First-principles data

When MnScN<sub>2</sub> [C2/m] is calculated with r²SCAN, the energy above the ground-state hull is 82 meV per atom, the E<sub>coh</sub> is 5.51 eV atom⁻¹ and the density is 5.13 g/cm3.
We ran r2SCAN+rVV10 on C<sub>10</sub>H<sub>14</sub>MnN<sub>8</sub>O<sub>2</sub> [P-1] and found that its energy above the ground-state hull is 222 meV per atom, its E<sub>coh</sub> is 4.67 eV atom⁻¹ and its density is 1.62 g/cm3.
We ran r2SCAN+rVV10 on Ca<sub>3</sub>AlAs<sub>3</sub> [Cmce] and found that its energy above the ground-state hull is 27 meV per atom, its E<sub>coh</sub> is 4.04 eV atom⁻¹ and its density is 3.53 g/cm3.
We ran r2SCAN+rVV10 on TlSe<sub>2</sub>F<sub>9</sub> [P-1] and found that its energy above the ground-state hull is 0.0 meV per atom, its E<sub>coh</sub> is 3.19 eV atom⁻¹, its density is 4.86 g/cm3 and its E<sub>form</sub> (SOC) is -1.858 eV atom⁻¹.
When Cs<sub>2</sub>GeSe<sub>2</sub>S [C2/m] is calculated with r2SCAN+rVV10, the energy above the ground-state hull is 1 meV per atom, the E<sub>coh</sub> is 3.45 eV atom⁻¹ and the density is 4.06 g/cm3.
When 2H-tungsten telluride is calculated with r2SCAN+rVV10, the energy above the ground-state hull is 30 meV per atom, the E<sub>coh</sub> is 4.55 eV atom⁻¹, the density is 9.46 g/cm3 and the E<sub>form</sub> (SOC) is -0.054 eV atom⁻¹. Measurements on WTe2 (Pmn21) find a density of 9.43 g/cm³ and a formation enthalpy of -38 kJ/mol, or -0.131 eV/atom (single crystal, 298.15 K, fluorine combustion calorimetry).
We ran r2SCAN+rVV10 on LaIClF [R3m] and found that its energy above the ground-state hull is 23 meV per atom, its E<sub>coh</sub> is 5.03 eV atom⁻¹, its density is 4.83 g/cm3 and its E<sub>form</sub> (SOC) is -3.057 eV atom⁻¹.
When BaNd<sub>2</sub>MnS<sub>5</sub> [I4/mcm] is calculated with r²SCAN (remark: 4f levels left out), the energy above the ground-state hull is 8 meV per atom, the density is 4.94 g/cm3 and the total magnetic moment without the 4f contribution is 0.00 μB per formula unit.
We ran r²SCAN on indium(III) nitride and found that its energy above the ground-state hull is 0.0 meV per atom, its E<sub>coh</sub> is 3.69 eV atom⁻¹ and its density is 6.86 g/cm3. As measured, it has a cohesive energy of 175.2 kcal/mol and a density of 6.88 g/cm³ (wurtzite, 300 K).
We ran r2SCAN+rVV10 on Pr2 Rb3 Se6 Sm1 [C2/m] (remark: 4f levels left out) and found that its energy above the ground-state hull is 1 meV per atom and its density is 4.99 g/cm3.
When radium carbonate [Pnma] is calculated with r²SCAN, the energy above the ground-state hull is 0.0 meV per atom, the E<sub>coh</sub> is 5.91 eV atom⁻¹, the density is 5.73 g/cm3 and the E<sub>form</sub> (SOC) is -2.384 eV atom⁻¹.
We ran r2SCAN+U on AgVF5 [C2/c] and found that its energy above the ground-state hull is 0.0 meV per atom and its density is 4.11 g/cm3.